PdSn3P4 (Amm2, no. 38) | SevenNet-l3i5 (machine-learned potential) | volume of the conventional unit cell (Z = 2): 393.5 Å³ | volume per atom: 24.59 Å³
Zr2Al (I4/mcm, no. 140) | PET-OMat-S (machine-learned potential) | conventional cell volume (12 atoms): 252.2 Å³
ZrCl4 (P2/c, no. 13) | PBE+D3(BJ) (remark: doubtful) | unit cell volume: 275.6 Å³ | number of atoms in the cell: 10
Na2ZnMnF7 (Imma, no. 74) | PBE+U | unit cell volume: 587.8 Å³ | number of atoms in the cell: 44
Zr5Al3 (I4/mcm) | r2SCAN | volume of the unit cell: 663.0 Å³ | number of formula units Z: 4
NiSc (Pm-3m, no. 221) | r2SCAN | conventional cell volume (2 atoms): 31.24 Å³
ZrV3Ni8Ga4 (Pm-3m) | PBEsol | unit cell volume: 196.9 Å³ | number of formula units Z: 1
Cd5SnS5Se (Cm) | r2SCAN | cell volume V (Z = 2): 631.6 Å³